Q: What does SevenNet-l3i5+D3(BJ) (machine-learned potential) give for Bi3SbO4Br4 (I4mm)?
A: The unit cell volume is 490.5 Å³ and the number of atoms in the cell is 24.

Task: estimate the PBEsol result for La2NiLiSb4 (P-4m2).
Answer: cell volume V 191.9 Å³ and number of atoms in the cell 8

Task: estimate the HSE06 result for GaSe (Fm-3m).
Answer: cell volume V 164.0 Å³ and number of formula units Z 4

Task: estimate the PET-MAD-S 1.6 (machine-learned potential) result for CsRbCu2BrCl3 (Cm).
Answer: volume of the unit cell 453.4 Å³, number of formula units Z 2 and volume per atom 28.34 Å³

Task: estimate the PET-OMAD-S (machine-learned potential) result for Zn2InPN4 (I-4).
Answer: unit-cell volume 184.4 Å³ and number of formula units Z 2

Q: What does PBEsol give for HgMg2ZnTe4 (Pmm2)?
A: The unit cell volume (8 atoms) is 257.0 Å³ and the volume per atom is 32.13 Å³.

Q: What does SCAN+rVV10 give for Pd2GeSi (Fm-3m)?
A: The unit cell volume is 229.7 Å³ and the number of formula units Z is 4.

Q: What does PBEsol give for BaPd2Cd2 (I4/mmm)?
A: The volume of the conventional unit cell is 231.1 Å³, the number of formula units Z is 2 and the volume per atom is 23.11 Å³.

Task: estimate the PBE result for NbW3 (P2/m).
Answer: unit cell volume 66.12 Å³ and number of atoms in the cell 4

Q: What does PBE+U give for MnBO3 (C2/c)?
A: The unit-cell volume is 190.6 Å³ and the number of atoms in the cell is 20.

Task: estimate the PBEsol result for HfRhGe (P-62m).
Answer: volume of the unit cell (9 atoms) 144.3 Å³

Q: What does r2SCAN give for Ti8Ru3Pd (P4/mmm)?
A: The unit cell volume is 184.0 Å³ and the number of formula units Z is 1.

Q: What does EAM (force field) give for Co2CuAg (Pmm2)?
A: The unit-cell volume is 52.08 Å³, the number of atoms in the cell is 4 and the volume per atom is 13.02 Å³.

Task: estimate the PET-MAD-S 1.6 (machine-learned potential) result for SnSi11 (P3m1).
Answer: cell volume (12 atoms) 255.2 Å³

Q: What does BLYP give for tetragonal perovskite PbTiO3?
A: The conventional cell volume is 74.58 Å³, the number of formula units Z is 1 and the volume per atom is 14.92 Å³.

Task: estimate the r2SCAN result for Ga2Al5Sb7 (R3m).
Answer: unit-cell volume (hexagonal axes, 42 atoms) 1233 Å³

Task: estimate the r2SCAN result for alpha-BBO (BaB2O4).
Answer: volume of the conventional unit cell (hexagonal axes) 1793 Å³, number of atoms in the cell 126 and volume per atom 14.23 Å³

Q: What does r2SCAN give for Sc3InN4 (Pm-3m)?
A: The cell volume V is 94.43 Å³ and the number of atoms in the cell is 8.

Q: What does r2SCAN give for β-GaS (P63/mmc)?
A: The unit cell volume is 180.5 Å³ and the number of formula units Z is 4.

Task: estimate the SCAN+rVV10 result for Sr2TiPtO6 (I4/m).
Answer: volume of the unit cell 240.1 Å³, number of atoms in the cell 20 and volume per atom 12.00 Å³

Q: What does HSE06+D3 give for Hf3S4Se2 (P31m)?
A: The unit cell volume (Z = 1) is 213.1 Å³.

Q: What does PET-OMat-S (machine-learned potential) give for Ti2Ir (I4/mmm)?
A: The volume of the unit cell is 92.83 Å³ and the number of formula units Z is 2.

Q: What does r2SCAN+rVV10 give for PtV2Te3 (R-3c)?
A: The unit cell volume (hexagonal axes) is 797.0 Å³, the number of atoms in the cell is 36 and the volume per atom is 22.14 Å³.

Q: What does RPBE give for perovskite RbMnF3 (Pm-3m)?
A: The unit cell volume (5 atoms) is 84.65 Å³.

Task: estimate the r2SCAN+U result for VO2 (I4/mmm).
Answer: unit-cell volume (Z = 4) 222.8 Å³ and volume per atom 18.57 Å³

Q: What does PBEsol give for AgCu2Al (P4/mmm)?
A: The unit cell volume (4 atoms) is 53.90 Å³.

Task: estimate the PBEsol result for MnFe3Pt5Ni7 (P2).
Answer: volume of the conventional unit cell (Z = 1) 197.5 Å³ and volume per atom 12.34 Å³

Q: What does r2SCAN+rVV10 give for CsTlGeTe5 (I4/mcm)?
A: The unit cell volume is 1108 Å³ and the number of atoms in the cell is 32.

Task: estimate the PET-OMat-S (machine-learned potential) result for SrCO3 (R32).
Answer: cell volume V (hexagonal axes) 224.2 Å³ and number of formula units Z 3

Q: What does r2SCAN+rVV10 give for CrSiTeO7 (P1)?
A: The volume of the conventional unit cell (Z = 6) is 712.2 Å³.

Q: What does r2SCAN give for BaReAsO7 (P21)?
A: The volume of the unit cell (20 atoms) is 315.8 Å³.

Q: What does r2SCAN give for MgZnTe2 (P-4m2)?
A: The volume of the unit cell is 248.8 Å³ and the number of formula units Z is 2.